Simulation summary

crystal	space group	functional	result
trigonal TiTa₂Si₂C₅	P3m1	DFT (r2SCAN)	cell volume (10 atoms) 123.7 Å³; volume per atom 12.37 Å³
Ca4CuO5	I4/m	DFT-PBEsol	cell volume (20 atoms) 254.8 Å³
Mn4ZnGaN2	P-6m2	PET-OMat-S (machine-learned potential)	unit-cell volume 88.25 Å³; number of atoms in the cell 8
orthorhombic AlMnF₅	Immm	r2SCAN+rVV10	volume of the unit cell (Z = 2) 168.5 Å³
monoclinic HgNa₂SiS₃Te	Cm	DFT-PBEsol	volume of the unit cell 397.8 Å³; number of atoms in the cell 16
Pt3AgAu	Cm	PET-OMAD-S (machine-learned potential)	cell volume V 468.1 Å³; number of formula units Z 6
monoclinic PtSeCl	C2/m	r2SCAN+rVV10	cell volume V (Z = 4) 282.8 Å³
Cs2Ag2Cd2Te3Se	C2	DFT (r2SCAN)	conventional cell volume (20 atoms) 663.8 Å³
B1 ThC	-	BLYP	unit cell volume 159.8 Å³; number of atoms in the cell 8
orthorhombic NbMnSbO₆	Cmmm	r2SCAN+U	cell volume V 423.7 Å³; number of atoms in the cell 36
trigonal GaIn₅As₆	P3m1	DFT (LDA)	volume of the conventional unit cell 321.3 Å³; number of atoms in the cell 12
tetragonal Ru₂MgO₆	P4₂/mnm	DFT (r2SCAN)	volume of the conventional unit cell (18 atoms) 191.2 Å³; volume per atom 10.62 Å³
tetragonal Be₄SiO₃N₂	I4̄m2	DFT (r2SCAN)	unit cell volume (20 atoms) 149.0 Å³
tetragonal Zn₂Hg₂MgTe₅	I4̄m2	DFT-PBEsol	conventional cell volume (20 atoms) 630.8 Å³
trigonal Pa₂PI₂	P3̄m1	r2SCAN+rVV10	unit cell volume 151.4 Å³; number of atoms in the cell 5
garnet-type La₃Li₃Te₂O₁₂	-	hybrid DFT (HSE06)	unit cell volume 2064 Å³; number of atoms in the cell 160; volume per atom 12.90 Å³
orthorhombic CaCdF₄	Cmmm	DFT-PBEsol	cell volume (Z = 2) 185.3 Å³
TaCoNiAl5	Pmm2	DFT (r2SCAN)	cell volume (Z = 1) 110.4 Å³
OsIn3	P42/mnm	r2SCAN+rVV10	unit cell volume (16 atoms) 359.3 Å³
monoclinic Mo₂WS₄Te₂	Cm	HSE06+D3	conventional cell volume 363.2 Å³; number of formula units Z 2
TaNbAl4	F-43m	SCAN	cell volume 373.6 Å³; number of atoms in the cell 24
tetragonal Cu₂MoMg	P4/mmm	DFT (r2SCAN)	conventional cell volume (4 atoms) 56.30 Å³; volume per atom 14.07 Å³
orthorhombic Sn₂ScLa₂	Immm	DFT (r2SCAN)	unit cell volume 308.0 Å³; number of atoms in the cell 10; volume per atom 30.80 Å³
trigonal ordered Sn₀.₂₅Si₀.₇₅O₂	P3m1	MACE-MPA-0 (machine-learned potential)	volume of the unit cell (12 atoms) 237.2 Å³
rhombohedral Zn₄HgSSe₄	R3m	HSE12s	unit cell volume (hexagonal axes, 30 atoms) 709.7 Å³
hexagonal InZrMgC	P6̄m2	SevenNet-l3i5 (machine-learned potential)	conventional cell volume (8 atoms) 149.9 Å³
Ba2Os2Cu4P5	I4/mmm	DFT-PBEsol	unit cell volume (26 atoms) 462.0 Å³; volume per atom 17.77 Å³
cubic In	Pm3̄m	DFT-PBEsol	volume of the unit cell (1 atom) 27.33 Å³
monoclinic SnC	C2/m	DFT-PBEsol	volume of the conventional unit cell (16 atoms) 263.2 Å³; volume per atom 16.45 Å³
HgGa2S2Se2	C2	DFT-PBEsol	unit cell volume (14 atoms) 332.2 Å³
orthorhombic Al₄MoTi	Amm2	DFT (r2SCAN)	volume of the conventional unit cell 183.2 Å³; number of atoms in the cell 12
CaCuIn2	Cmcm	DFT-PBEsol	unit-cell volume (16 atoms) 344.2 Å³